First-principles data

Crystal  Space group  System  Theory  Remark  Result
CuIn0.5Al0.5S2  I-42d  statistically disordered mixed crystal  DFT-r2SCAN  -  enthalpy of mixing 9.8 meV/atom; symmetric Margules parameter W 0.156 eV per shared site; density 4.17 g cm⁻³; deviation from Vegard's law, (V − V_Vegard)/V_Vegard 0.0 %
Ir0.746Au0.254  Fm-3m  random alloy  DFT-r2SCAN  -  enthalpy of mixing 272.8 meV/atom; symmetric Margules parameter W 1.440 eV per shared site; density 21.44 g cm⁻³; deviation from Vegard's law, (V − V_Vegard)/V_Vegard -0.2 %
Nb3.75W1.25Si3  I4/mcm  statistically disordered mixed crystal  DFT-r2SCAN  -  enthalpy of mixing -3.4 meV/atom; symmetric Margules parameter W -0.029 eV per shared site; density 8.86 g cm⁻³; deviation from Vegard's law, (V − V_Vegard)/V_Vegard -0.2 %
La0.25V0.75Pd3  Pm-3m  statistically disordered mixed crystal  DFT-r2SCAN  -  enthalpy of mixing 29.0 meV/atom; symmetric Margules parameter W 0.619 eV per shared site; density 10.42 g cm⁻³; deviation from Vegard's law, (V − V_Vegard)/V_Vegard 0.8 %
Mg0.509Pb0.491S  Fm-3m  statistically disordered mixed crystal  r2SCAN+rVV10  -  enthalpy of mixing 86.0 meV/atom; symmetric Margules parameter W 0.688 eV per shared site; density 5.50 g cm⁻³; deviation from Vegard's law, (V − V_Vegard)/V_Vegard 2.8 %
Cu2ZnSiSe3.583S0.417  Pmn21  statistically disordered mixed crystal  DFT-r2SCAN  -  enthalpy of mixing 3.2 meV/atom; symmetric Margules parameter W 0.069 eV per shared site; density 5.17 g cm⁻³; deviation from Vegard's law, (V − V_Vegard)/V_Vegard 0.0 %
Al0.75Nb0.25B2  P6/mmm  statistically disordered mixed crystal  DFT-r2SCAN  -  enthalpy of mixing 17.6 meV/atom; symmetric Margules parameter W 0.282 eV per shared site; density 4.16 g cm⁻³; deviation from Vegard's law, (V − V_Vegard)/V_Vegard 0.3 %
CuIn0.9Sc0.1O2  R-3m  random alloy  DFT-r2SCAN  -  enthalpy of mixing 5.2 meV/atom; symmetric Margules parameter W 0.233 eV per shared site; density 6.21 g cm⁻³; deviation from Vegard's law, (V − V_Vegard)/V_Vegard 0.1 %
Cr0.25Mo0.75P4  C2/c  statistically disordered mixed crystal  DFT-r2SCAN  -  enthalpy of mixing 11.6 meV/atom; symmetric Margules parameter W 0.310 eV per shared site; net spin magnetic moment per atom 0.00 Bohr magnetons per atom; density 4.33 g cm⁻³; deviation from Vegard's law, (V − V_Vegard)/V_Vegard -0.4 %
Mg0.5Ni0.5MoO4  P2/c  statistically disordered mixed crystal  r2SCAN+U  -  enthalpy of mixing 0.9 meV/atom; symmetric Margules parameter W 0.021 eV per shared site; net spin magnetic moment per atom 0.00 Bohr magnetons per atom; density 5.19 g cm⁻³; deviation from Vegard's law, (V − V_Vegard)/V_Vegard -0.1 %
Zr2.25Rh0.75N4  Pnma  random alloy  DFT-r2SCAN  -  enthalpy of mixing 74.7 meV/atom; symmetric Margules parameter W 0.930 eV per shared site; net spin magnetic moment per atom 0.04 Bohr magnetons per atom; density 6.75 g cm⁻³; deviation from Vegard's law, (V − V_Vegard)/V_Vegard -0.1 %
Cu3Sb0.375As0.625S4  I-42m  statistically disordered mixed crystal  DFT-r2SCAN  -  enthalpy of mixing 2.4 meV/atom; symmetric Margules parameter W 0.081 eV per shared site; density 4.59 g cm⁻³; deviation from Vegard's law, (V − V_Vegard)/V_Vegard 0.0 %
Bi0.25Gd1.75Sn2O7  Fd-3m  statistically disordered mixed crystal  DFT-r2SCAN  -  enthalpy of mixing -1.0 meV/atom; symmetric Margules parameter W -0.052 eV per shared site; net spin magnetic moment per atom 0.00 Bohr magnetons per atom; density 7.77 g cm⁻³; deviation from Vegard's law, (V − V_Vegard)/V_Vegard 0.0 %
Co1.5Ni0.5MnGa  Fm-3m  random alloy  DFT-r2SCAN  -  enthalpy of mixing -35.9 meV/atom; symmetric Margules parameter W -0.382 eV per shared site; net spin magnetic moment per atom 1.18 Bohr magnetons per atom; density 8.66 g cm⁻³; deviation from Vegard's law, (V − V_Vegard)/V_Vegard 0.4 %
Ca3GeO0.5N0.5  Pm-3m  statistically disordered mixed crystal  DFT-r2SCAN  -  enthalpy of mixing -15.2 meV/atom; symmetric Margules parameter W -0.304 eV per shared site; net spin magnetic moment per atom 0.00 Bohr magnetons per atom; density 3.23 g cm⁻³; deviation from Vegard's law, (V − V_Vegard)/V_Vegard -0.1 %
Sn0.133Zn0.867S  F-43m  statistically disordered mixed crystal  DFT-r2SCAN  The cell didn't keep the structure that is given, since its atoms moved up to 1.1 Å from their sites, so its values are those of a distorted form  enthalpy of mixing 34.9 meV/atom; symmetric Margules parameter W 0.603 eV per shared site; density 4.21 g cm⁻³; deviation from Vegard's law, (V − V_Vegard)/V_Vegard -2.7 %